{"formula": "tetragonal Li4AgGaAl2", "sg": "P-4m2", "xc": "DFT (r2SCAN)", "plasma frequency ω_p [eV]": 5.83, "RMS Fermi velocity [×10⁵ m/s]": 9.76, "resistivity–mean free path product (ρλ) [×10⁻¹⁶ Ω m²]": 14.6, "ω_p,min [eV]": 5.56, "maximum plasma energy ħω_p [eV]": 5.96, "ρλ along the most favorable axis [×10⁻¹⁶ Ω m²]": 14.0}
{"formula": "tetragonal Ag2AlBO4", "sg": "I-4", "xc": "r²SCAN with spin–orbit coupling", "remark": "The undoped crystal's own electrons and holes change the coefficient by 10 μV/K or more up to 10¹⁸ per cm³ at 900 K, and the second set's often at heavier doping and lower temperature too. Those values hang on the gap, and on giving electrons and holes the same relaxation time. r2SCAN usually makes a gap too narrow. HSE06 gives these bands a gap of 2.44 eV; The holes are so heavy that they may hop rather than move in bands, which the calculation assumes", "intrinsic Seebeck coefficient along the a axis at 900 K [μV/K]": -618, "Seebeck tensor component S_cc at 900 K without doping [μV/K]": -654}
{"formula": "La3Cu2Au", "sg": "P-3m1", "xc": "DFT (r2SCAN)", "wavelength of the dip in reflectivity [nm]": 690, "reflectance at the dip minimum [%]": 52}
{"formula": "orthorhombic VWRhPt", "sg": "Pmmm", "case": "under +4.5% shear between [100] and [001]", "xc": "DFT (r2SCAN)", "min. optical phonon freq. at Γ (imag. as negative) [cm^-1]": 99.43}
{"formula": "AlxTi1−xB2 (x = 0.25)", "sg": "P6/mmm", "case": "random alloy", "xc": "DFT (r2SCAN)", "volume per atom [Å³ per atom]": 8.5}
{"formula": "BaAg2ZnF8", "sg": "P-1", "xc": "DFT (r2SCAN)", "single-crystal elastic constant C44 [GPa]": 20.4, "single-crystal elastic constant C55 [GPa]": 19.8, "single-crystal elastic constant C66 [GPa]": 40.7, "single-crystal elastic constant C14 [GPa]": -3.6, "single-crystal elastic constant C15 [GPa]": -7.5, "single-crystal elastic constant C16 [GPa]": -12.3}
{"formula": "tetragonal YRh4Sn6", "sg": "I-42m", "xc": "DFT (r2SCAN)", "remark": "metallic, and in good metals electrons carry most of the heat", "bulk/shear modulus ratio": 2.21, "longitudinal wave velocity [km s⁻¹]": 4.72, "shear sound velocity [km s⁻¹]": 2.51, "average sound speed v_avg [km s⁻¹]": 2.80, "Debye temperature θ_D [K]": 302, "minimum phonon thermal conductivity [W/m·K]": 0.71}
{"formula": "Mg3Hf2ZrN6", "sg": "C2/m", "case": "at 600 K", "xc": "DFT (r2SCAN)", "intragranular κ_lat along the a axis (grain size 100 nm) [W/m·K]": 4.8, "intragrain lattice thermal conductivity along b for a grain size of 100 nm [W/m·K]": 4.6, "lattice contribution to the thermal conductivity along c within one grain of size 100 nm [W/m·K]": 2.9}
{"formula": "tetragonal La2Co3CuGe4", "sg": "P-4m2", "xc": "DFT (r2SCAN)", "principal EFG component V_zz at the La site [×10²¹ V/m²]": 5.77, "lanthanum electric field gradient (EFG) asymmetry parameter": 0.43, "La NQCC (absolute value) [MHz]": 28.7, "highest nuclear quadrupole resonance frequency of lanthanum [MHz]": 6.03, "principal EFG component V_zz at the Cu site [×10²¹ V/m²]": 0.59, "copper electric field gradient (EFG) asymmetry parameter": 0.00}
{"formula": "diamond-cubic silicon", "case": "migration of the Mg interstitial, q = +2", "xc": "hybrid DFT (HSE06)", "migration energy E_m for 3D transport [eV]": 1.07}
{"formula": "monoclinic BiSbV2O8", "sg": "P2", "case": "biaxially strained by +3% in the (100) plane", "xc": "DFT (r2SCAN)", "energy relative to the unstrained structure [meV atom⁻¹]": 5.101, "average in-plane stress (σ_xx + σ_yy)/2 (tensile > 0) [GPa]": 1.540}
{"formula": "wurtzite-stannite copper zinc germanium sulfide", "sg": "Pmn2_1", "xc": "Boltzmann equation in r²SCAN", "coherence fraction κ_C/(κ_P + κ_C) at 300 K from r2SCAN BTE calculations [%]": 2.00, "ratio of maximum to minimum directional lattice thermal conductivity at 300 K from the Boltzmann transport equation with the r2SCAN functional": 1.21, "lowest directional κ_L at 300 K (r2SCAN, phonon BTE) [W/m·K]": 7.66, "average relative linewidth ⟨Γ/ω⟩ at 300 K from the r2SCAN phonon Boltzmann equation [%]": 2.60, "average κ_L at 300 K (BTE, r2SCAN) [W/m·K]": 8.58}
{"formula": "tetragonal LaZrTaO6", "sg": "P4_2nm", "xc": "DFT (r2SCAN)", "formation enthalpy [eV/atom]": -3.46}
{"formula": "In5Ga3P4As4", "sg": "Cm", "case": "+1% biaxial strain in the (010) plane", "xc": "hybrid DFT (HSE06)", "maximum first-shell bond length around gallium [Å]": 2.518, "strain perpendicular to the (010) plane [%]": -0.701}
{"formula": "orthorhombic YIrAl2", "sg": "Cmcm", "xc": "DFT (r2SCAN)", "K_0 [GPa]": 101}
{"formula": "crystalline Mo3TaN4 on amorphous ZrO2 with 2 O/nm² between them", "xc": "r²SCAN with HSE06 band edges", "remark": "a learned potential made the glass; doubtful", "hole injection barrier [eV]": 3.839}
{"formula": "Ba2BiTaO6", "sg": "C2/m", "xc": "DFT (r2SCAN)", "electron Fröhlich coupling constant": 1.99, "electron polaron stabilization energy [meV]": 139, "electron polaron mass [mₑ]": 0.80, "average energy of the polar longitudinal-optic modes [meV]": 68}
{"formula": "orthorhombic Cs4Mg3H10", "sg": "Cmce", "case": "Mg_i center", "xc": "hybrid DFT (HSE06)", "remark": "further charges may be stable", "E(2+/1+) - E_VBM [eV]": 2.54, "E_CBM - E(2+/1+) [eV]": 1.73, "E(1+/0) - E_VBM [eV]": 2.95, "E_CBM - E(1+/0) [eV]": 1.32}
{"formula": "TeSe3O", "sg": "P1", "case": "+2% biaxial strain in the (010) plane", "xc": "AM05", "computed E_g^dir [eV]": 1.523}
{"formula": "orthorhombic Mg4Te3S", "sg": "Pmn2_1", "case": "I_Te center, under growth conditions most conducive to the defect, on the 2a site at (0, 0.16, 0.61)", "xc": "r²SCAN+rVV10 with HSE06 band edges", "remark": "further charges may be stable", "defect formation energy at mid-gap [eV]": 0.00}
{"formula": "dhcp palladium", "sg": "P6_3/mmc", "case": "+1.6% [11-20] uniaxial strain", "xc": "GFN1-xTB (tight binding)", "energy relative to the unstrained structure [meV atom⁻¹]": -0.420, "uniaxial stress (+ tensile, − compressive) [GPa]": 0.335}
{"formula": "orthorhombic Li4Lu2O5", "sg": "Cmmm", "xc": "DFT (r2SCAN)", "volume per atom [Å³ per atom]": 11.6}
{"formula": "rhombohedral BaSc2HfO6", "sg": "R3", "xc": "r²SCAN+D3(BJ)", "⟨ε_∞⟩": 4.282, "orientationally averaged refractive index in the long-wavelength limit": 2.069, "extraordinary minus ordinary refractive index": -0.064}
{"formula": "orthorhombic ScAlSe3", "sg": "Pnma", "xc": "hybrid DFT (HSE06)", "computed smallest direct gap [eV]": 2.64, "computed band gap with SOC [eV]": 2.56}